DFT results

KSbO3 in R-3 was studied in optB86b-vdW, where its magnetic moment per formula unit equals 0.00 μB. MgPdAl in P63/mmc was studied in r²SCAN, where its total magnetic moment equals 0.00 μB per formula unit. Within r²SCAN, europium chromium arsenide (EuCr2As2) in I4/mmm, No. 139 is found to have a net magnetic moment of 0.00 μB per formula unit. CoP2O6 in P-31m, No. 162 was studied in GGA-PBEsol (remark: not the ground state), where its net magnetic moment equals 3.00 μB/formula unit. Within r²SCAN, VCa2O4F in P21/c, No. 14 is found to have a magnetic moment per formula unit of 0.00 μB. copper zinc titanium sulfide (Cu2ZnTiS4) in Pma2, No. 28 was studied in r²SCAN, where its total spin moment per formula unit equals 0.00 μB. strontium rhodium boride (SrRh4B4) in Cmmm, No. 65 was studied in GGA-PBEsol, where its net magnetic moment equals 0.00 μB per formula unit. calcium lutetium telluride (CaLu2Te4) in P2/m, No. 10 was studied in r²SCAN, where its total spin moment per formula unit equals 0.00 μB. magnesiochromite (Cr2MgO4) was studied in r²SCAN (remark: not the ground state), where its net magnetic moment equals 6.00 μB per formula unit. CaThIr intermetallic in Pnma, No. 62 was studied in r²SCAN+rVV10, where its net moment per formula unit equals 0.00 μB. Within HSE, Co2Cu4Al intermetallic in Cm, No. 8 (remark: another spin order may be lower) is found to have a total magnetic moment of 3.83 μB per formula unit. Within r²SCAN, RbScInSe3 in C2/m is found to have a net magnetic moment of 0.00 μB/formula unit. Within r²SCAN, Al2VCr2N5 in R3m (remark: doubtful; another spin order may be lower) is found to have a total magnetic moment of 4.0 μB per formula unit. lead lanthanum lutetium sulfide (PbLaLuS4) in Pnma, No. 62 was studied in r²SCAN, where its total magnetic moment equals 0.00 μB/formula unit. Within r²SCAN, AcRa2SbO6 in Fm-3m, No. 225 is found to have a magnetic moment of 0.00 μB per formula unit. Within r²SCAN+rVV10, CuH2Se2O6 in P21/c, No. 14 is found to have a total magnetic moment of 0.00 μB/formula unit.